DFT results

| Formula | Space group | Theory | Result | observed |
|---|---|---|---|---|
| antiperovskite Sc3SnC | - | DFT (r2SCAN) | mean linear thermal expansion (100 K) 4.4 ppm/K; mean linear thermal expansion (200 K) 7.2 ppm/K; mean linear thermal expansion (300 K) 8.4 ppm/K; mean linear thermal expansion (400 K) 9.0 ppm/K; mean linear thermal expansion (500 K) 9.3 ppm/K; mean linear thermal expansion (700 K) 9.6 ppm/K | - |
| 4H-ZnS | P6_3mc | DFT (r2SCAN) | mean linear thermal expansion (100 K) 2.4 ppm/K; mean linear thermal expansion (200 K) 6.0 ppm/K; mean linear thermal expansion (300 K) 7.2 ppm/K; mean linear thermal expansion (400 K) 7.8 ppm/K; mean linear thermal expansion (500 K) 8.0 ppm/K; mean linear thermal expansion (700 K) 8.3 ppm/K | ZnS (sphalerite, F-43m): linear thermal expansion coefficient = 6.7 10⁻⁶/K (313 K) |
| ScSb3Te6 | R-3m | r2SCAN+rVV10 | mean linear thermal expansion (1000 K) 14.2 ppm/K | - |
| wurtzite CdS | P6_3mc | r2SCAN+rVV10 | mean linear thermal expansion (200 K) 1.9 ppm/K; mean linear thermal expansion (300 K) 2.9 ppm/K; mean linear thermal expansion (400 K) 3.3 ppm/K; mean linear thermal expansion (500 K) 3.5 ppm/K; mean linear thermal expansion (700 K) 3.6 ppm/K; mean linear thermal expansion (1000 K) 3.7 ppm/K | linear thermal expansion coefficient = 4.2 10⁻⁶/K (300 to 343 K) |
| cubic Y2O3 | Ia-3 | DFT (r2SCAN) | mean linear thermal expansion (1000 K) 8.1 ppm/K; mean linear thermal expansion (1300 K) 8.1 ppm/K | - |
| uvarovite (Ca3Cr2Si3O12) | - | r2SCAN+U | mean linear thermal expansion (1000 K) 9.0 ppm/K; mean linear thermal expansion (1300 K) 9.1 ppm/K | - |
| scheelite-type LuVO4 | I41/a | DFT (r2SCAN) | mean linear thermal expansion (100 K) 3.2 ppm/K; mean linear thermal expansion (200 K) 5.6 ppm/K; mean linear thermal expansion (300 K) 6.7 ppm/K; mean linear thermal expansion (400 K) 7.3 ppm/K; mean linear thermal expansion (500 K) 7.7 ppm/K; mean linear thermal expansion (700 K) 8.0 ppm/K | LuVO4 (zircon, I41/amd): linear thermal expansion coefficient = 6.34 10⁻⁶/K (298 to 1273 K, average over axes, high-temperature XRD) |
| niobium boride Nb3B2 | P4/mbm | DFT (r2SCAN) | mean linear thermal expansion (1000 K) 6.7 ppm/K; mean linear thermal expansion (1300 K) 6.8 ppm/K | - |
| Hf3GeO8 | P-43m | DFT (r2SCAN) | mean linear thermal expansion (1000 K) 7.8 ppm/K; mean linear thermal expansion (1300 K) 7.9 ppm/K | - |
| YNiSb | F-43m | DFT (r2SCAN) | mean linear thermal expansion (100 K) 7.8 ppm/K; mean linear thermal expansion (200 K) 10.5 ppm/K; mean linear thermal expansion (300 K) 11.1 ppm/K; mean linear thermal expansion (400 K) 11.3 ppm/K; mean linear thermal expansion (500 K) 11.5 ppm/K; mean linear thermal expansion (700 K) 11.6 ppm/K | - |
| cristobalite-like GeSe2 | I-42d | r2SCAN+rVV10 | mean linear thermal expansion (1000 K) 12.0 ppm/K | - |
| BiInO3 | Pna21 | DFT (r2SCAN) | mean linear thermal expansion (1000 K) 10.7 ppm/K | - |